compound & space group & case & functional & remark & result \\
\hline
Mn$_3$Ir$_4$Ga & Pmmm, No. 47 & neutral Ir vacancy (next to 4 Ga, 4 Ir and 4 Mn), simulation box of 32 atoms & PBEsol+DMFT & - & max. long-lived d moment (PM state) 3.054 μ_B; largest instantaneous d-electron local moment 3.346 μ_B \\
Rh(100) [Fm$\bar{3}$m] contact on Ba$_3$MgNb$_2$O$_9$(10$\bar{1}$2) [P$\bar{3}$m1], fit 2 & - & - & r2SCAN+rVV10 with HSE06 band edges & this method failed a lab check: a barrier's change between two metals on one substrate & barrier height Φ$_{Bn}$ 0.989 eV; barrier height Φ$_{Bp}$ 3.27 eV \\
rock-salt SnTe & Fm$\bar{3}$m, No. 225 & - & r2SCAN meta-GGA & - & magnetic moment per atom 0.00 μB/atom \\
K2ZrI6 & R-3 & - & r2SCAN+rVV10 shifted to the HSE06 gap & - & n$_o$(589 nm) 2.31; refractive index n in the crystallographic c direction at λ = 589 nm 2.38 \\
Ag(110) [Fm$\bar{3}$m] contact on Bi$_2$Al$_4$O$_9$(100) [Pbam] & - & - & r2SCAN+rVV10 with HSE06 band edges & this method failed a lab check: a barrier's change between two metals on one substrate & barrier height Φ$_{Bn}$ 1.25 eV; barrier height Φ$_{Bp}$ 2.61 eV \\
GaSiSe & P6$_3$mc, No. 186 & - & r2SCAN+D4 & - & ΔH$_f$ -0.45 eV per atom \\
BaAg$_2$ZrS$_4$ & I222, No. 23 & - & r2SCAN+rVV10 & - & elastic stiffness constant C$_{44}$ 10.8 GPa; elastic stiffness constant C$_{55}$ 7.9 GPa; elastic stiffness constant C$_{66}$ 18.0 GPa \\
K$_3$Pt$_2$O$_4$ & Cmcm, No. 63 & - & r2SCAN meta-GGA & - & magnetic moment per atom 0.11 μB/atom \\